At the r2SCAN+U level, Li4NiPd3O8 (C2/m) shows an effective mass of holes in a direction inclined at 20° to [101] of 1.0 m_e, a m_h* along b of 4.2 m_e and an effective mass of holes in a direction inclined at 17° to [10−1] of 11 m_e.
According to SevenNet-0 (machine-learned potential), Cd4SSeTe2 (Cm) has a Hill-averaged shear modulus G_H of 10.17 GPa, a Young's modulus (Voigt–Reuss–Hill average) of 27.97 GPa, a Hill-averaged Poisson ratio of 0.374, a longitudinal sound speed in the polycrystalline material of 3.099 km/s, a speed of sound (shear waves, polycrystal) of 1.389 km/s and a θ_D^el of 146.7 K.
At the r2SCAN+U level, Mg3V2O5 (C2/m) shows a highest magnetic moment on any atom of 2.18 Bohr magnetons, a μ_0M_s of 0.00 T and an energy of the lowest non-ferromagnetic order relative to the ferromagnetic state of -212 meV per magnetic atom.
At the GGA-PBEsol level, In3S2 (R-3m) shows a frequency of the lowest Γ-point optical mode (negative values denote imaginary frequencies) of 52.20 cm-1.
At the v2-sregTM level, TaW6Mo (P4/mmm) shows a N(E) within ~0.2 eV of E_F of 0.370 states/eV per atom.
According to r²SCAN, Rh2Au2Zn3 (R-3m) has a principal EFG component V_zz at the Rh site of -1.20 ×10²¹ V/m² and a Rh quadrupolar asymmetry parameter η_Q of 0.00.
According to r²SCAN, ordered AlP0.875As0.125 (R3m) has a frequency of the lowest Γ-point optical mode (negative values denote imaginary frequencies) of 49.06 cm-1, an average κ_L at room temperature of 58.60 W/m·K, an in-plane (⊥ c) lattice thermal conductivity at room temperature of 70.73 W/m·K, a lattice thermal conductivity κ_L along c at room temperature of 34.34 W/m·K and a directionally averaged lattice thermal conductivity at room temperature without isotope scattering of 58.60 W/m·K.
According to SCAN+rVV10, In4SbN3 (Pm-3m) has a volume per atom of 17.1 Å3/atom.
According to r2SCAN+rVV10, the rhombohedral PdCoO2(0001)/orthorhombic magnesium dititanate (001) interface (remark: this method failed a lab check: work of separation) has a work of separation W_sep of 2.28 J/m².
At the r²SCAN level, Al3B2Sb5 (I-4m2) (-4.5% biaxial strain in the (001) plane) shows a computed bandgap energy of 0.32 eV.
According to HSE, scheelite-type BaMoO4 (I41/a) (remark: of the electrons alone, at long wavelengths) has a RI of 1.79 and an optical birefringence of 0.00910.
According to r2SCAN+SOC, conduction electrons in LaYO3 (Imma) has a maximum S²σ/τ at room temperature of 5.0 ×10¹⁰ W/(m K² s), a maximum S²σ/τ at 600 K of 13 ×10¹⁰ W/(m K² s) and a maximum S²σ/τ at 900 K of 20 ×10¹⁰ W/(m K² s).